First-principles data

Compound; Space group; Functional; Remark; Result
ordered PbS₀.₄Te₀.₆; R3̄m; DFT-PBEsol; -; conventional cell volume (hexagonal axes, 30 atoms) 902.6 Å³
La₃Ir₂O; C2/c; DFT-r2SCAN; -; "cell volume V 570.7 Å³; number of atoms in the cell 24; volume per atom 23.78 Å³"
LiRuAs; P4/nmm; DFT-r2SCAN; -; unit cell volume (Z = 2) 98.40 Å³
Ge2C; C2221; SevenNet-0 (machine-learned potential); doubtful: it relaxed to a cell whose proportions differ from the given one's by over 8%; "cell volume 377.8 Å³; number of formula units Z 8"
manganese distannide; P4/mmm; DFT (LDA); not the ground state; "cell volume 62.74 Å³; number of atoms in the cell 3"
TiBi₄; Ibam; r2SCAN+rVV10; -; "unit cell volume (20 atoms) 570.2 Å³; volume per atom 28.51 Å³"
bismuthinite (bismuth sulfide); -; r2SCAN+rVV10; -; "cell volume V 536.2 Å³; number of atoms in the cell 20; volume per atom 26.81 Å³"
SrCaTi2O6; I-42m; DFT-PBEsol; -; "cell volume V 228.3 Å³; number of formula units Z 2"
Hg₃GeO₄; P1; DFT-PBEsol; -; "unit cell volume (Z = 1) 144.7 Å³; volume per atom 18.09 Å³"
RuB2; Pmmn; vdW-DF3-opt1; -; unit cell volume (Z = 2) 53.70 Å³
Cs₂HgPdF₆; P4/mmm; DFT-r2SCAN; -; unit cell volume (Z = 1) 179.9 Å³
LuHf₃NiRh₃Bi₄; R3m; r2SCAN+rVV10; -; "volume of the conventional unit cell (hexagonal axes) 768.6 Å³; number of formula units Z 3; volume per atom 21.35 Å³"
LuScHfC₂; Imm2; DFT-HSE06; -; "cell volume (Z = 2) 161.6 Å³; volume per atom 16.16 Å³"
SrCu₃SO₃; Pm; DFT-PBEsol; -; "volume of the conventional unit cell 126.4 Å³; number of atoms in the cell 8; volume per atom 15.80 Å³"
Cs₂TlInF₆; Fm3̄m; PET-OMAD-S (machine-learned potential); -; "cell volume 836.5 Å³; number of formula units Z 4"
MnCoTe2; Pmma; DFT-PBEsol; -; "unit-cell volume 142.2 Å³; number of formula units Z 2"
zinc-blende SnGe; -; DFT-PBE; -; "unit cell volume 240.2 Å³; number of formula units Z 4"
Zr₅NbC₅; C2/m; SevenNet-0 (machine-learned potential); -; conventional cell volume (Z = 2) 308.0 Å³
W₂ReTe₄Se₂; P3m1; r2SCAN+rVV10; -; "unit-cell volume 224.0 Å³; number of atoms in the cell 9"
L21 Pd₂HfAl; -; r2SCAN+D4; -; unit cell volume (Z = 4) 258.7 Å³
normal spinel Al₂MgO₄; -; rigid-ion Morse (force field); -; volume of the unit cell (Z = 8) 525.9 Å³
C₂₆H₂₈Cl₂CuN₄Se₄; P1̄; r2SCAN+rVV10; -; "unit cell volume 699.4 Å³; number of formula units Z 1"
In₃Sb₃Se₄Te₅; Cm; PET-OMat-S+D3(BJ) (machine-learned potential); -; "unit cell volume 855.3 Å³; number of formula units Z 2"
calcium tungstate; I4₁/a; N12; -; "unit cell volume 308.0 Å³; number of atoms in the cell 24"